DFT results

Crystal & Symmetry & Theory & Mean interband ε2 from 800 to 2500 nm \\
\hline
CaRh2GeSi & I4mm & r2SCAN & 23 \\